Calculated properties

Formula; Symmetry; System; Method; Remark; Result
Ca₂Cu₄AlSi₃; P4̄m2; -; r2SCAN; -; "Cu–Si nearest-neighbor distance 2.37 Å; Cu–Al nearest-neighbor distance 2.45 Å; Ca–Si nearest-neighbor distance 3.06 Å"
Ta₉VO₂₅; I4̄; (120) surface, terminated by O over O, O and O; r2SCAN; -; isotropic part of the surface stress tensor (positive for tension) 1.0 N/m
In₂AlP₂Sb; P3̄m1; -; HSE06; -; theoretical energy band gap 0.0 eV
ScTaPt₆; P4/mmm; -; r2SCAN; -; mean atomic volume 16 Å³/atom
Cu₉SbAs₂S₁₂; I4̄2m; absolute temperature 300 K; r2SCAN; -; "median phonon mean free path for heat conduction 98 nm; median speed of heat-carrying phonons 2.7 km/s; median lifetime of heat-carrying phonons 33 ps"
BaSi₇P₁₀; P1; carbon substitutional on phosphorus (CP), Wyck. 1a, frac. coords. 0.35 0.43 0.25, most defect-favoring growth limit; r²SCAN with HSE06 band edges; -; "defect formation energy at the valence band maximum (q = 0) 1.82 eV; defect formation energy at the valence band maximum (q = -1) 2.20 eV"
ordered Mg₀.₅Zn₀.₅O; P4/nmm; -; PBEsol; -; mean atomic volume 10 Å³/atom
Cs₂PCl₆; Fm3̄m; -; HSE06; -; theoretical energy band gap 0.7 eV
CaZrN₂; P4/nmm; -; r2SCAN; -; "minimum optical phonon frequency ω_min at the Γ point (imaginary modes negative) -50.82 cm-1; orientationally averaged electronic relative permittivity ε_r,∞ 6.267; long-wavelength index of refraction (isotropic average) 2.503"
Ca₂YO₃; Immm; -; r2SCAN; -; E_form -3.1 eV per atom
Zr₁₀AuBi₆; P3̄1m; -; r2SCAN; -; Fermi-level DOS including spin-orbit effects 0.68 per eV per atom
Cu₃GeO₂(PO₄)₂; P2₁/m; -; r2SCAN; -; "P–O nearest-neighbor distance 1.52 Å; Ge–O nearest-neighbor distance 1.73 Å; Cu–O nearest-neighbor distance 1.91 Å"
Sr₂Au₃Sn; Pmm2; -; r2SCAN; -; "elastic constant C11 53.1 GPa; elastic constant C12 31.3 GPa; elastic constant C13 38.1 GPa; elastic constant C22 122 GPa; elastic constant C23 59.3 GPa; elastic constant C33 115 GPa"
FeGeO3 clinopyroxene; C2/c; at 300 K; r²SCAN+U; -; "median phonon mean free path for heat conduction 49 nm; median speed of heat-carrying phonons 3.1 km/s; median lifetime of heat-carrying phonons 12 ps"
Rb₂PaPuO₆; P4/mmm; -; r²SCAN+U; -; maximum local spin magnetic moment μ_spin within a sphere 2.81 μ_B
YCrTiO₅; Pbam; -; r²SCAN+U; without LO-TO splitting; highest phonon wavenumber at q = 0 (without LO–TO splitting) 885 cm-1